## Zr2Ni3Pt3 (space group Pmmm)
r2SCAN meta-GGA results
resistivity times mean free path along worst axis: 74.7 ×10⁻¹⁶ Ω m²

## trigonal Ti₂Rh₃Sn (space group No. 164)
r2SCAN meta-GGA results
resistivity times mean free path along worst axis: 24.1 ×10⁻¹⁶ Ω m²

## orthorhombic CeCoGe₂ (space group No. 63)
r2SCAN meta-GGA results
resistivity times mean free path along worst axis: 43.7 ×10⁻¹⁶ Ω m²

## tetragonal Pd₁₂In₃Sb (space group No. 123)
r2SCAN meta-GGA results
resistivity times mean free path along worst axis: 19.6 ×10⁻¹⁶ Ω m²

## monoclinic TiCr₆Mn₂ (space group No. 12)
r2SCAN meta-GGA results
resistivity times mean free path along worst axis: 48.5 ×10⁻¹⁶ Ω m²

## tetragonal PtCuIn₄ (space group No. 123)
r2SCAN meta-GGA results
resistivity times mean free path along worst axis: 13.1 ×10⁻¹⁶ Ω m²

## tetragonal TaIr₂Pd (space group No. 123)
r2SCAN meta-GGA results
resistivity times mean free path along worst axis: 11.7 ×10⁻¹⁶ Ω m²

## hexagonal La₆MnBi₂ (space group No. 189)
r²SCAN+rVV10 results
resistivity times mean free path along worst axis: 62.3 ×10⁻¹⁶ Ω m²
spin polarisation of current: 58 %

## SrCrCoP2 (space group I-4m2)
r2SCAN meta-GGA results
resistivity times mean free path along worst axis: 33.4 ×10⁻¹⁶ Ω m²

## tetragonal NpSbTe (space group No. 129)
r²SCAN+rVV10 results
resistivity times mean free path along worst axis: 192 ×10⁻¹⁶ Ω m²

## orthorhombic Hf₆Ru₅Ir (space group No. 71)
r2SCAN meta-GGA results
resistivity times mean free path along worst axis: 21.0 ×10⁻¹⁶ Ω m²

## tetragonal Ni₂Sc₃B₂N₃ (space group No. 139)
r2SCAN meta-GGA results
resistivity times mean free path along worst axis: 33.4 ×10⁻¹⁶ Ω m²

## orthorhombic Sc₃Cu₄Ge₄ (space group No. 71)
r2SCAN meta-GGA results
resistivity times mean free path along worst axis: 50.3 ×10⁻¹⁶ Ω m²

## hexagonal Mg₅AgAu₃ (space group No. 193)
r2SCAN meta-GGA results
resistivity times mean free path along worst axis: 14.6 ×10⁻¹⁶ Ω m²

## tetragonal CaLaPd₅Si₂ (space group No. 123)
r2SCAN meta-GGA results
resistivity times mean free path along worst axis: 23.7 ×10⁻¹⁶ Ω m²

## tetragonal TiNiPtGa (space group No. 119)
r2SCAN meta-GGA results
resistivity times mean free path along worst axis: 78.6 ×10⁻¹⁶ Ω m²
spin polarisation of current: -6 %

## Cu3TeS2 (space group C2/m)
r2SCAN meta-GGA results
resistivity times mean free path along worst axis: 35.1 ×10⁻¹⁶ Ω m²

## rhombohedral Pd₄InGa₃ (space group No. 146)
r2SCAN meta-GGA results
resistivity times mean free path along worst axis: 17.0 ×10⁻¹⁶ Ω m²

## monoclinic La₄Cu₂N (space group No. 12)
r2SCAN meta-GGA results
resistivity times mean free path along worst axis: 27.6 ×10⁻¹⁶ Ω m²
spin polarisation of current: 14 %

## rhombohedral VFe₃Si₄ (space group No. 146)
r2SCAN meta-GGA results
resistivity times mean free path along worst axis: 59.4 ×10⁻¹⁶ Ω m²

## Sc5ZrAl4 (space group P4/mmm)
r2SCAN meta-GGA results
resistivity times mean free path along worst axis: 46.1 ×10⁻¹⁶ Ω m²

## tetragonal CaMnFeP₂ (space group No. 119)
r2SCAN meta-GGA results
resistivity times mean free path along worst axis: 51.0 ×10⁻¹⁶ Ω m²
spin polarisation of current: 88 %

## tetragonal MgIr₃Ga₂ (space group No. 123)
r2SCAN meta-GGA results
resistivity times mean free path along worst axis: 20.6 ×10⁻¹⁶ Ω m²

## orthorhombic SrNi₂Ir (space group No. 59)
r2SCAN meta-GGA results
resistivity times mean free path along worst axis: 301 ×10⁻¹⁶ Ω m²

## tetragonal Y₄Ni₂Pd (space group No. 122)
r2SCAN meta-GGA results
resistivity times mean free path along worst axis: 39.8 ×10⁻¹⁶ Ω m²

## orthorhombic Ta₆Mo₅Si (space group No. 71)
r2SCAN meta-GGA results
resistivity times mean free path along worst axis: 17.6 ×10⁻¹⁶ Ω m²

## orthorhombic Y₂In₂AlSn₃ (space group No. 47)
r2SCAN meta-GGA results
resistivity times mean free path along worst axis: 12.5 ×10⁻¹⁶ Ω m²

## Ba4AuIn2 (space group I4/mmm)
r2SCAN meta-GGA results
resistivity times mean free path along worst axis: 72.4 ×10⁻¹⁶ Ω m²
spin polarisation of current: -1 %

## monoclinic Hf₂Zr₇Rh₂ (space group No. 12)
r2SCAN meta-GGA results
resistivity times mean free path along worst axis: 21.0 ×10⁻¹⁶ Ω m²
spin polarisation of current: 0.0 %

## monoclinic Pt₈ZnAl₂ (space group No. 12)
r2SCAN meta-GGA results
resistivity times mean free path along worst axis: 18.8 ×10⁻¹⁶ Ω m²

## monoclinic SrCo₃P₂ (space group No. 12)
r2SCAN meta-GGA results
resistivity times mean free path along worst axis: 73.9 ×10⁻¹⁶ Ω m²
spin polarisation of current: 17 %

## rhombohedral MgHf₃Ni₈ (space group No. 160)
r2SCAN meta-GGA results
resistivity times mean free path along worst axis: 22.4 ×10⁻¹⁶ Ω m²